{"compound": "CoMo3", "space_group": "Pm-3n", "method": "r²SCAN-L", "near-Fermi-level density of states (DOS, window half-width ≈ 0.4 eV) [states/eV per atom]": 1.023, "spin polarization near E_F [%]": -19.56, "largest atomic spin magnetic moment [Bohr magnetons]": 1.193}
{"compound": "AlB2-type MgB2", "system": "Cu dopant on a Mg site, 6.25% Cu", "method": "HSE12", "near-Fermi-level density of states (DOS, window half-width ≈ 0.4 eV) [states/eV per atom]": 0.172}
{"compound": "AuAgMo16", "space_group": "C2/m", "method": "HSE06", "near-Fermi-level density of states (DOS, window half-width ≈ 0.4 eV) [states/eV per atom]": 0.662}
{"compound": "Al5Ti2", "space_group": "P-1", "system": "neutral N at an interstitial site, 28-atom cell", "method": "r²SCAN", "near-Fermi-level density of states (DOS, window half-width ≈ 0.4 eV) [states/eV per atom]": 0.531}
{"compound": "Ti3Y5N8", "space_group": "R-3m", "system": "+1.6% uniaxial strain along [1-100], other dimensions held", "method": "AM05", "near-Fermi-level density of states (DOS, window half-width ≈ 0.4 eV) [states/eV per atom]": 0.292}
{"compound": "RuSc6Te2", "space_group": "P31m", "method": "r²SCAN", "near-Fermi-level density of states (DOS, window half-width ≈ 0.4 eV) [states/eV per atom]": 0.896}
{"compound": "WZnSe4", "space_group": "C2/c", "system": "at 3 GPa", "method": "SOGGA", "near-Fermi-level density of states (DOS, window half-width ≈ 0.4 eV) [states/eV per atom]": 0.363}
{"compound": "Al2Ag2Ba", "space_group": "I4/mmm", "method": "r²SCAN", "near-Fermi-level density of states (DOS, window half-width ≈ 0.4 eV) [states/eV per atom]": 0.515}
{"compound": "RuMnYSi2", "space_group": "I-4m2", "method": "LDA", "near-Fermi-level density of states (DOS, window half-width ≈ 0.4 eV) [states/eV per atom]": 0.588, "spin polarization near E_F [%]": -22.71, "largest atomic spin magnetic moment [Bohr magnetons]": 2.421}
{"compound": "Al5NiCoTi4", "space_group": "Pm", "method": "LDA", "near-Fermi-level density of states (DOS, window half-width ≈ 0.4 eV) [states/eV per atom]": 0.630}
{"compound": "D022 Al3Nb", "method": "LDA", "near-Fermi-level density of states (DOS, window half-width ≈ 0.4 eV) [states/eV per atom]": 0.180}
{"compound": "Cu2PtMn", "space_group": "I4/mmm", "system": "Ga dopant on a Cu site, 25% Ga", "method": "r²SCAN", "near-Fermi-level density of states (DOS, window half-width ≈ 0.4 eV) [states/eV per atom]": 0.282, "spin polarization near E_F [%]": -7.70, "total magnetic moment per cell [Bohr magnetons]": 8.426, "largest atomic spin magnetic moment [Bohr magnetons]": 4.034}
{"compound": "Cu2Ni2Co3", "space_group": "R3m", "system": "Ir dopant on a Co site (next to 9 Co and 3 Ni), 16.7% Ir", "method": "r²SCAN", "near-Fermi-level density of states (DOS, window half-width ≈ 0.4 eV) [states/eV per atom]": 0.848, "spin polarization near E_F [%]": -60.46, "total magnetic moment per cell [Bohr magnetons]": 12.61, "largest atomic spin magnetic moment [Bohr magnetons]": 1.985}
{"compound": "In2Ag", "space_group": "Fm-3m", "system": "neutral N at an interstitial site, 24-atom cell", "method": "LDA", "near-Fermi-level density of states (DOS, window half-width ≈ 0.4 eV) [states/eV per atom]": 0.376}
{"compound": "Ag3Ge", "space_group": "Pm-3m", "method": "r²SCAN+rVV10", "near-Fermi-level density of states (DOS, window half-width ≈ 0.4 eV) [states/eV per atom]": 0.303}
{"compound": "GaAl2N2P", "space_group": "P3m1", "method": "PBEsol", "near-Fermi-level density of states (DOS, window half-width ≈ 0.4 eV) [states/eV per atom]": 0.085, "G_Hill [GPa]": 65.14, "Young's modulus (Voigt–Reuss–Hill average) [GPa]": 168.4, "C11 [GPa]": 224.8, "C12 [GPa]": 78.90, "C13 [GPa]": 86.53}
{"compound": "Ag3Mg4", "space_group": "R-3", "system": "neutral vacancy on the Mg sublattice (next to 7 Ag and 7 Mg), 28-atom cell", "method": "TM", "near-Fermi-level density of states (DOS, window half-width ≈ 0.4 eV) [states/eV per atom]": 0.323}
{"compound": "Ca5Ge3H", "space_group": "I4/mcm", "system": "neutral H vacancy, 36-atom cell", "method": "PBEsol", "remark": "doubtful: it relaxed to a cell whose proportions differ from the given one's by over 8%", "near-Fermi-level density of states (DOS, window half-width ≈ 0.4 eV) [states/eV per atom]": 0.486}
{"compound": "Ga4PtRh3Sr2", "space_group": "P-4m2", "system": "Zn dopant on a Ga site (site 2 of 3), 1 in 16", "method": "HSE06", "near-Fermi-level density of states (DOS, window half-width ≈ 0.4 eV) [states/eV per atom]": 0.305}
{"compound": "NiCaSi2", "space_group": "C2/c", "system": "As dopant on a Si site (4-fold site), 1 in 16", "method": "r²SCAN", "near-Fermi-level density of states (DOS, window half-width ≈ 0.4 eV) [states/eV per atom]": 0.378}
{"compound": "Sn2Si11C", "space_group": "Imm2", "method": "PBEsol", "near-Fermi-level density of states (DOS, window half-width ≈ 0.4 eV) [states/eV per atom]": 0.156}
{"compound": "CuSr", "space_group": "Pnma", "system": "Hf dopant on a Sr site (7-fold site), 1 in 16", "method": "HSEsol", "near-Fermi-level density of states (DOS, window half-width ≈ 0.4 eV) [states/eV per atom]": 0.516}
{"compound": "TiSn3Se8", "space_group": "P2/m", "method": "r²SCAN", "near-Fermi-level density of states (DOS, window half-width ≈ 0.4 eV) [states/eV per atom]": 0.248}
{"compound": "WSTe", "space_group": "F-43m", "system": "Br dopant on a S site, 1 in 16", "method": "PBEsol", "near-Fermi-level density of states (DOS, window half-width ≈ 0.4 eV) [states/eV per atom]": 0.624}